Within r²SCAN, LaAuRuO4 [P2/c] is found to have a magnetic moment of 0.00 μB per formula unit.
Rb2Sr2Ir2O9 [P-3m1] was studied in r²SCAN, where its magnetic moment equals 0.00 μB per formula unit.
Ga2SiO5 [P21/m] was studied in r²SCAN, where its magnetic moment equals 0.00 μB per formula unit.
Within r²SCAN+rVV10, RbAlTiO4 [P63] is found to have a magnetic moment of 0.00 μB per formula unit.
Fe3PtPdNi7 [Fmmm] was studied in PBEsol (remark: another spin order may be lower), where its magnetic moment equals 14.28 μB per formula unit.
LaNi5Sn [P63/mmc] was studied in r²SCAN (remark: the magnetic order is undecided), where its magnetic moment equals 0.00 μB per formula unit.
NiMn3Mo2N6 [P-3m1] was studied in r²SCAN, where its magnetic moment equals 0.00 μB per formula unit.
CsCuSe4 [P-1] was studied in r²SCAN, where its magnetic moment equals 0.00 μB per formula unit.